Simulation summary

EAM (force field) run on Ag₃Pt [P6₃/mmc], initially P63/mmc finished: E − E(I4/mmm) = 232.3 meV/atom